{"formula": "rhombohedral K3Tl3CdF8", "sg": "R-3m, #166", "xc": "r²SCAN", "cell volume V (hexagonal axes, Z = 3) [Å³]": 936.0}
{"formula": "orthorhombic DyCrGeO5", "sg": "Pbam, #55", "xc": "r²SCAN+U", "cell volume V (Z = 4) [Å³]": 351.4}
{"formula": "rock-salt BaPo", "xc": "r²SCAN", "cell volume V (Z = 4) [Å³]": 374.1, "volume per atom [Å³]": 46.77}
{"formula": "orthorhombic IF3", "sg": "Cmc2_1, #36", "xc": "PBEsol+D3", "remark": "doubtful", "cell volume V [Å³]": 258.8, "number of formula units Z": 4}
{"formula": "MgCu2SiSSe3", "sg": "Cm", "xc": "SCAN+rVV10", "cell volume V (16 atoms) [Å³]": 331.2}
{"formula": "hexagonal Zr3Ru2NiGa3", "sg": "P-62m, #189", "xc": "GGA-PBEsol", "cell volume V (Z = 1) [Å³]": 144.8, "volume per atom [Å³]": 16.09}
{"formula": "MgMnPt4Ga2", "sg": "C2/m", "xc": "r²SCAN", "cell volume V (Z = 2) [Å³]": 238.4, "volume per atom [Å³]": 14.90}
{"formula": "tetragonal HgIn2Te4", "sg": "I-42m, #121", "xc": "GGA-PBEsol", "cell volume V (Z = 2) [Å³]": 479.4}